Calculated properties

| crystal | symmetry | functional | result |
|---|---|---|---|
| scandium zinc phosphide (Sc6ZnP2) | P-62m | r²SCAN | Sc-3d N(E_F) per eV per Sc atom 0.58; Zn-3d N(E_F) per eV per Zn atom 0.022; P-3p N(E_F) per eV per P atom 0.072 |
| Ba2AuGe | P21/m | r²SCAN | Ba-5d N(E_F) per eV per Ba atom 0.62; Au-5d N(E_F) per eV per Au atom 0.077; Ge-4s N(E_F) per eV per Ge atom 0.030; Ge-4p N(E_F) per eV per Ge atom 0.67 |
| intermetallic V6RuGa | Pm-3 | r²SCAN | V-3d N(E_F) per eV per V atom 0.94; Ru-4d N(E_F) per eV per Ru atom 0.24; Ga-4s N(E_F) per eV per Ga atom 0.020; Ga-4p N(E_F) per eV per Ga atom 0.089 |
| intermetallic Pd6Pt3Zn | P2_1/m | r²SCAN | Pd-4d N(E_F) per eV per Pd atom 1.31; Pt-5d N(E_F) per eV per Pt atom 1.72; Zn-3d N(E_F) per eV per Zn atom 0.010 |
| manganese tantalum selenide (Mn2TaSe6) | C2/m | r²SCAN+rVV10 | Mn-3d N(E_F) per eV per Mn atom 0.33; Ta-5d N(E_F) per eV per Ta atom 0.70; Se-4p N(E_F) per eV per Se atom 0.28 |
| intermetallic CaIr2Ga3 | Cmcm | r²SCAN | Ca-3d N(E_F) per eV per Ca atom 0.41; Ir-5d N(E_F) per eV per Ir atom 0.47; Ga-4s N(E_F) per eV per Ga atom 0.032; Ga-4p N(E_F) per eV per Ga atom 0.29 |
| intermetallic PtIn6Bi2 | P-62m | r²SCAN+rVV10 | Pt-5d N(E_F) per eV per Pt atom 0.21; In-5s N(E_F) per eV per In atom 0.15; In-5p N(E_F) per eV per In atom 0.27; Bi-6s N(E_F) per eV per Bi atom 0.062; Bi-6p N(E_F) per eV per Bi atom 0.40 |
| Sn3SeS2 | C2/c | r²SCAN+rVV10 | Sn-5s N(E_F) per eV per Sn atom 0.001; Sn-5p N(E_F) per eV per Sn atom 0.002; Se-4p N(E_F) per eV per Se atom 0.001; S-3p N(E_F) per eV per S atom 0.001 |
| intermetallic Sc12HfIn3 | P4/mmm | r²SCAN | Sc-3d N(E_F) per eV per Sc atom 0.71; Hf-5d N(E_F) per eV per Hf atom 0.98; In-5s N(E_F) per eV per In atom 0.009; In-5p N(E_F) per eV per In atom 0.20 |
| Rh2InGa | P4/mmm | r²SCAN | Rh-4d N(E_F) per eV per Rh atom 0.44; In-5s N(E_F) per eV per In atom 0.009; In-5p N(E_F) per eV per In atom 0.15; Ga-4s N(E_F) per eV per Ga atom 0.049; Ga-4p N(E_F) per eV per Ga atom 0.16 |
| intermetallic Ti4VPd | C2/m | r²SCAN | Ti-3d N(E_F) per eV per Ti atom 0.66; V-3d N(E_F) per eV per V atom 0.31; Pd-4d N(E_F) per eV per Pd atom 0.16 |
| Heusler Co2NbAl | Fm-3m | r²SCAN | Co-3d N(E_F) per eV per Co atom 0.16; Nb-4d N(E_F) per eV per Nb atom 0.33; Al-3p N(E_F) per eV per Al atom 0.11 |
| Ti3TaGe2C2 | P3m1 | r²SCAN | Ti-3d N(E_F) per eV per Ti atom 0.66; Ta-5d N(E_F) per eV per Ta atom 0.54; Ge-4s N(E_F) per eV per Ge atom 0.018; Ge-4p N(E_F) per eV per Ge atom 0.22; C-2p N(E_F) per eV per C atom 0.053 |
| CaMnP2 | Pnma | r²SCAN | Ca-3d N(E_F) per eV per Ca atom 0.065; Mn-3d N(E_F) per eV per Mn atom 0.015; P-3p N(E_F) per eV per P atom 0.050 |
| NiAuZn2 | I4/mmm | r²SCAN | Ni-3d N(E_F) per eV per Ni atom 0.50; Au-5d N(E_F) per eV per Au atom 0.074; Zn-3d N(E_F) per eV per Zn atom 0.006 |
| intermetallic YScZr2 | Amm2 | r²SCAN | Y-4d N(E_F) per eV per Y atom 0.74; Sc-3d N(E_F) per eV per Sc atom 0.83; Zr-4d N(E_F) per eV per Zr atom 0.83 |
| Ca2Au2Ga | Immm | r²SCAN | Ca-3d N(E_F) per eV per Ca atom 0.34; Au-5d N(E_F) per eV per Au atom 0.088; Ga-4s N(E_F) per eV per Ga atom 0.041; Ga-4p N(E_F) per eV per Ga atom 0.92 |